{"compound": "Pd2 Rh5", "space_group": "#166", "method": "GGA-PBEsol", "cell volume V (hexagonal axes) [Å³]": 289.6, "number of atoms in the cell": 21, "volume per atom [Å³]": 13.79}